Calculations on Ti₄MoC₅ (R3̄m) with first-order quasi-harmonic phonons in HSE06 (with r2SCAN's k-mesh correction) yield an average linear thermal expansion coefficient at room temperature (HSE06) of 6.2 ppm/K, a HSE06 mean CLTE, 300 K to 1000 K of 7.63 ppm/K, an average Grüneisen parameter at room temperature (HSE06) of 1.88, a HSE06 thermal pressure coefficient at room temperature of 5.38 MPa/K, a B_Reuss at room temperature from HSE06 of 287.7 GPa and a specific heat at constant pressure at room temperature calculated with HSE06 of 174 J/(mol K).

Calculations on a freestanding sheet of β-TcCl₃ (2 monolayers) with PBEsol+DMFT yield a Sommerfeld parameter γ of 32.080 mJ/(mol K²).

Calculations on a-Si-H (49 at.% H, balance Si, mass density 1.760 g cm⁻³) with r2SCAN+rVV10 (remark: a learned potential made the glass) yield a vibrational entropy (300 K) of 1.71 k_B per atom and a zero-point energy of 134 meV per atom.

Calculations on HfTi5C3 (C2/m) with r2SCAN yield an energy above the ground-state hull of 55 meV per atom, a cohesive energy (E_coh) of 6.55 eV per atom, a DOS at the Fermi level of 0.60 per eV per atom, an unrenormalised electronic heat capacity coefficient of 12.78 mJ/(mol K²), a ρ_calc of 6.11 g/cm3 and a formation enthalpy with spin-orbit coupling of -0.704 eV per atom.

Calculations on A15 V3Pd (Pm-3n) with PET-OMAD-S (machine-learned potential) yield a mean linear expansion coefficient α at room temperature of 7.722 ppm/K, a Grüneisen γ(300 K) of 1.677, a Cp at room temperature of 93.48 J/(mol K) and a S at 298.15 K of 113.28 J/(mol K).

Calculations on Sr2Pt4In3Sb (P-4m2) with r2SCAN yield an energy above the ground-state hull of 48 meV per atom, a cohesive energy (E_coh) of 4.42 eV per atom, a DOS at the Fermi level of 0.34 per eV per atom, an unrenormalised electronic heat capacity coefficient of 8.0 mJ/(mol K²), a ρ_calc of 10.08 g/cm3 and a formation enthalpy with spin-orbit coupling of -0.777 eV per atom.

Calculations on Fe₀.₄₅Co₀.₂₈Ta₀.₁₂B₀.₁₅ amorphous alloy with r2SCAN (remark: a learned potential made the glass) yield a vibrational entropy (300 K) of 3.31 k_B per atom and a zero-point energy of 44.1 meV per atom.

Calculations on SrCa3Se4 (Cmmm) with r2SCAN+rVV10 yield a CV,m at 50 K of 64.8 J/(mol K), a CV,m at 100 K of 139.2 J/(mol K), a CV,m at 200 K of 180.8 J/(mol K), a CV,m at 298 K of 191.2 J/(mol K), a CV,m at 600 K of 197.6 J/(mol K) and a CV,m at 1000 K of 198.4 J/(mol K).